monoclinic Li2ScPuSe4 (P2/m, #10) by DFT-r2SCAN → VBM offset between the two spin channels 1.19 eV, fully spin-polarised energy range at the bottom of the conduction band 0.34 eV
Li3Fe2TiO6 (P-1) by r²SCAN+U → magnetization M 0.00 Bohr magnetons per atom
rhombohedral TlAg(CO3)2 (R-3, #148) by DFT-r2SCAN → electron DOS mass mde 1.0 m0, effective density of states for electrons at T = 300 K 2.5e+19 cm^-3, energy of the next conduction band above the lowest one 2.59 eV, hole effective mass mp* 6.3 m0, effective hole mass for density of states calculations 13 m0, NV (300 K) 1.2e+21 cm^-3
olivine-type Mg2GeSe4, V_Ge by r²SCAN with HSE06 band edges (remark: further charges may be stable) → (4-/3-) level relative to the valence band maximum 2.28 eV
Pt8Cu2Au (C2/m) by DFT-r2SCAN → interband ε2 at 3 eV 11, interband ε2 at 5 eV 4.8
monoclinic ScGe2SbSeS4 (Cm, #8) by r²SCAN+rVV10 → enthalpy of formation -0.78 eV atom⁻¹
tetragonal NaTl2AgF8 (I-4m2, #119) by DFT-r2SCAN → calculated E_gap with SO coupling 0.00 eV
ilmenite-type LiAsO3 (R-3, #148) by DFT-HSE06 → calculated minimum direct band gap 6.06 eV
trigonal Pb3Hf2SnO9 (P3m1, #156) by MACE-MPA-0 (machine-learned potential) → G_VRH 64.75 GPa, VRH-averaged elastic modulus E 166.7 GPa, single-crystal elastic constant C11 240.0 GPa, single-crystal elastic constant C12 93.91 GPa, single-crystal elastic constant C13 76.58 GPa, single-crystal elastic constant C33 205.7 GPa
Ni2PtCu2Ga2 (C2/m) by DFT-r2SCAN → R at λ = 450 nm 52 %, R at λ = 550 nm 58 %, R at λ = 633 nm 60 %, R at λ = 650 nm 60 %
trigonal Cs3ErV2O8 (P-3m1, #164) by DFT-PBEsol → enthalpy of formation -2.57 eV atom⁻¹
monoclinic Cs3ScPu2Se6 (C2/m, #12) by r²SCAN+rVV10 → magnetization M 0.83 Bohr magnetons per atom
trigonal SrNi9 (P-3, #147) by DFT-r2SCAN (remark: the magnetic order is undecided) → magnetization M 0.00 Bohr magnetons per atom
cubic CoGaSn (F-43m, #216) by N12 → lowest ω_opt(Γ) (< 0 if imaginary) 166.2 cm^-1
monoclinic Ge3MoF9 (Cc, #9) by DFT-HSE06 → calculated minimum direct band gap 4.23 eV
tetragonal FrRb3S2 (P-4m2, #115) by r²SCAN + SOC → spin splitting ΔEVB 15 meV, valence-band spin-splitting coefficient α 0.16 eV Å, spin-orbit-induced spin splitting in the conduction band 0.00 meV